DFT results

| Compound | Space group | Functional | Result |
|---|---|---|---|
| C8H3BrS3 | P21/c | r²SCAN+rVV10 | electron mass (at 10° from a) 1.9 m_e; electron mass (at 10° from the normal to the ab plane) 5.5 m_e; electron mass (along b) 5.9 m_e |
| Li2BaSiS4 | I-42m | DFT-r2SCAN | electron mass (in the ab plane) 0.49 m_e; electron mass (along c) 0.40 m_e |
| MgNpCl6 | R-3 | r²SCAN+rVV10 | electron mass (in the ab plane) 19 m_e; electron mass (along c) 7.4 m_e |
| C9H6BrClS | P21/c | r²SCAN+rVV10 | electron mass (at 4° from c) 9.4 m_e; electron mass (at 4° from the normal to the bc plane) 15 m_e; electron mass (along b) 21 m_e |
| thortveitite-type Cd2As2O7 | C2/m | DFT-r2SCAN | electron mass (at 5° from the normal to the bc plane) 0.30 m_e; electron mass (across that direction) 0.32 m_e |
| NaLiMnSe2 | P3m1 | DFT-r2SCAN | electron mass (in the ab plane) 2.2 m_e; electron mass (along c) 12 m_e |
| Mn₃Fe₂Nb(PO₄)₆ | P1, no. 1 | r²SCAN+U | electron mass (at 18° from [110]) 0.89 m_e; electron mass (at 19° from [1−10]) 0.95 m_e |
| Ba₅Sm₈Mn₄O₂₁ | I4/m, no. 87 | r²SCAN+U | electron mass (in the ab plane) 7.3 m_e; electron mass (along c) 1.2 m_e |
| K2Ag2PaSe4 | C2/m | r²SCAN+rVV10 | electron mass (at 6° from c) 2.6 m_e; electron mass (along b) 3.7 m_e; electron mass (at 6° from the normal to the bc plane) 16 m_e |
| RbBiCl₄ | C2/c, no. 15 | r²SCAN+rVV10 | electron mass (at 16° from the normal to the bc plane) 1.7 m_e; electron mass (at 16° from c) 6.6 m_e |
| Ag2CdO4 | I41/a | DFT-r2SCAN | electron mass (in the ab plane) 1.6 m_e; electron mass (along c) 5.3 m_e |